First-principles data

DFT-r2SCAN predicts that Pb4Cu2Se5 [#164] has a density of 7.96 g/cm3, an energy above the convex hull of competing phases of 47 meV atom⁻¹ and an energy of cohesion of 3.37 eV/atom.
r2SCAN+rVV10 and r2SCAN predicts that BaSr2Bi2 [P-3m1] has a frequency of the strongest IR mode of 116 cm⁻¹, an IIR of the strongest band of 260 km/mol, a sum of IR intensities of 596 km/mol and a highest polar LO phonon frequency of 135 cm⁻¹.
r2SCAN + spin-orbit coupling predicts that CuIn3P2S2 [#115] (remark: The undoped crystal's own electrons and holes change the coefficient by 10 μV/K or more up to 10¹⁸ per cm³ at 300 K, up to 10¹⁹ at 600 K and up to 10²⁰ at 900 K, and the second set's often at heavier doping and lower temperature too. Those values, of which some even have their sign reversed, hang on the gap, and on giving electrons and holes the same relaxation time. r2SCAN usually makes a gap too narrow. HSE06 gives these bands a gap of 1.02 eV) has a σa/τ (undoped, 300 K) of 0.0089 ×10¹⁸ per Ω m s, a σa/τ (undoped, 600 K) of 0.35 ×10¹⁸ per Ω m s, a σa/τ (undoped, 900 K) of 1.4 ×10¹⁸ per Ω m s, an intrinsic σ/τ along c at 600 K of 0.41 ×10¹⁸ per Ω m s and an intrinsic σ/τ along c at 900 K of 1.5 ×10¹⁸ per Ω m s.
SevenNet-0 (machine-learned potential) predicts that Sr5CaAg4Zn2 [#12] has a minimum optical phonon frequency ω_min at the Γ point (imaginary modes negative) of 23.28 cm⁻¹.